| compound | symmetry | method | remark | result |
|---|---|---|---|---|
| LuTa/a-Al2O3 stack | - | DFT (r2SCAN) | a learned potential made the glass | metal work function after separation from the dielectric 2.985 eV; unrelaxed Wad 3.607 J/m2 |
| CaPdSn2 | Cmcm | DFT (r2SCAN) | - | L* (CIELAB colour) 77; color coordinate a* -1; CIE b* -1; chroma C* 1 |
| Pnma Sr2Sn(100) on top of I-42d CuGaSe2(103) | - | r2SCAN+rVV10 with HSE06 band edges | - | ΔEv (Sr2Sn relative to CuGaSe2) 0.493 eV; ΔEc (Sr2Sn relative to CuGaSe2) -0.343 eV |
| SrGa2Ge2O8 | P21/c | r2SCAN + SOC | - | VB spin splitting 0.00 meV; spin-splitting parameter α of the valence band 0.00 eV Å; spin-splitting energy ΔE (CB) 0.00 meV; spin-splitting coefficient αCB 0.00 eV Å |
| lead cerium palladium sulfide PbCePdS3 | P2_1/m | DFT (r2SCAN) | - | unsigned on-site spin magnetic moment (Ce, w/ SOC) 0.84 μ_B |
| C6H4CuN5 | P-1 | r2SCAN+rVV10 | - | repeat distance per layer in the bulk 6.26 Å; minimum interlayer atom–atom distance 2.32 Å |
| Y2IrGe2 | P4/mbm | DFT (r2SCAN) | - | ε2 at 0.5 eV excluding the intraband (Drude) term 29; ε2 at 0.75 eV excluding the intraband (Drude) term 20; ε2 at 1 eV excluding the intraband (Drude) term 19; ε2 at 1.25 eV excluding the intraband (Drude) term 12; ε2 at 1.5 eV excluding the intraband (Drude) term 11; ε2 at 2 eV excluding the intraband (Drude) term 13 |
| dysprosium manganese oxide DyMn2O5 | Pbam | r2SCAN+U | - | electron DOS mass mde 4.7 m_0; effective density of states in the conduction band at 300 K 2.6e+20 cm⁻³; splitting between the lowest CB and the next like-spin CB 0.00 eV; mh 6.4 m_0; DOS effective mass m*_DOS (holes) 6.8 m_0; Nv at 300 K 4.4e+20 cm⁻³ |
| C14H18HgI2N2 | P-1 | r2SCAN+rVV10 | - | average partial charge on nitrogen by Bader partitioning -1.33 e; average partial charge on hydrogen by Bader partitioning 0.04 e; average partial charge on mercury by Bader partitioning 0.59 e; average partial charge on carbon by Bader partitioning 0.14 e; average partial charge on iodine by Bader partitioning -0.36 e |
| intermetallic Mg3TiIr2 | Fd-3m | DFT (r2SCAN) | - | R at λ = 450 nm 62 %; R at λ = 550 nm 55 %; R at λ = 633 nm 49 %; R at λ = 650 nm 48 % |
| intermetallic CoSn4 | I4_1/acd | DFT (r2SCAN) | - | avg. Bader vol. (Co) 14.6 Å³; avg. Bader vol. (Sn) 24.2 Å³ |
| Al2YbAs2O7 | R32 | r2SCAN shifted to the HSE06 gap | - | calculated offset of the absorption onset above the band gap 0.01 eV; photon energy at which the direct absorption coefficient reaches 10 μm⁻¹ 2.33 eV; direct absorption coefficient at 589 nm 0.00 per μm; ideal solar cell efficiency η (thickness L = 0.5 μm, direct absorption) 16.7 % |